We ran r2SCAN on Ti5Cr in Cmmm (remark: metallic, and in good metals electrons carry most of the heat) and found that its bulk-to-shear modulus ratio is 2.63, its longitudinal wave speed c$_{L}$ is 5.78 km s⁻¹, its shear-wave speed c$_{s}$ is 2.90 km s⁻¹, its average acoustic velocity is 3.25 km s⁻¹, its Debye temperature (Θ$_{D}$) is 377 K and its minimal lattice thermal conductivity (k$_{min}$) is 0.97 W/m-K.

We ran r2SCAN on As4 Ca3 Si2 in P2$_{1}$/c and found that its bulk-to-shear modulus ratio is 1.38, its longitudinal wave speed c$_{L}$ is 5.38 km s⁻¹, its shear-wave speed c$_{s}$ is 3.27 km s⁻¹, its average acoustic velocity is 3.61 km s⁻¹, its Debye temperature (Θ$_{D}$) is 374 K and its minimal lattice thermal conductivity (k$_{min}$) is 0.80 W/m-K.

When Dy2AuAl6Si4 in R-3m is calculated with r2SCAN (remark: metallic, and in good metals electrons carry most of the heat), the bulk-to-shear modulus ratio is 1.74, the longitudinal wave speed c$_{L}$ is 5.57 km s⁻¹, the shear-wave speed c$_{s}$ is 3.17 km s⁻¹, the average acoustic velocity is 3.53 km s⁻¹, the Debye temperature (Θ$_{D}$) is 390 K and the minimal lattice thermal conductivity (k$_{min}$) is 0.91 W/m-K.

We ran r2SCAN on SrTiSiO5 in C2/c and found that its bulk-to-shear modulus ratio is 2.31, its longitudinal wave speed c$_{L}$ is 7.29 km s⁻¹, its shear-wave speed c$_{s}$ is 3.82 km s⁻¹, its average acoustic velocity is 4.27 km s⁻¹, its Debye temperature (Θ$_{D}$) is 553 K and its minimal lattice thermal conductivity (k$_{min}$) is 1.6 W/m-K.

When H5 K1 O8 P2 in P2$_{1}$/c is calculated with r2SCAN, the bulk-to-shear modulus ratio is 2.07, the longitudinal wave speed c$_{L}$ is 3.77 km s⁻¹, the shear-wave speed c$_{s}$ is 2.04 km s⁻¹, the average acoustic velocity is 2.28 km s⁻¹, the Debye temperature (Θ$_{D}$) is 302 K and the minimal lattice thermal conductivity (k$_{min}$) is 0.86 W/m-K.

When Au1 Ga2 In1 Sr1 in Imm2 is calculated with r2SCAN (remark: metallic, and in good metals electrons carry most of the heat), the bulk-to-shear modulus ratio is 2.19, the longitudinal wave speed c$_{L}$ is 3.62 km s⁻¹, the shear-wave speed c$_{s}$ is 1.93 km s⁻¹, the average acoustic velocity is 2.15 km s⁻¹, the Debye temperature (Θ$_{D}$) is 226 K and the minimal lattice thermal conductivity (k$_{min}$) is 0.52 W/m-K.

When Co1 Sr1 Zn3 in Pm$\bar{3}$m is calculated with r2SCAN (remark: metallic, and in good metals electrons carry most of the heat), the bulk-to-shear modulus ratio is 2.28, the longitudinal wave speed c$_{L}$ is 4.24 km s⁻¹, the shear-wave speed c$_{s}$ is 2.23 km s⁻¹, the average acoustic velocity is 2.49 km s⁻¹, the Debye temperature (Θ$_{D}$) is 274 K and the minimal lattice thermal conductivity (k$_{min}$) is 0.66 W/m-K.

We ran r2SCAN on Ca1 Li2 O7 Ta2 in I4/mmm and found that its bulk-to-shear modulus ratio is 1.42, its longitudinal wave speed c$_{L}$ is 6.15 km s⁻¹, its shear-wave speed c$_{s}$ is 3.70 km s⁻¹, its average acoustic velocity is 4.09 km s⁻¹, its Debye temperature (Θ$_{D}$) is 537 K and its minimal lattice thermal conductivity (k$_{min}$) is 1.5 W/m-K.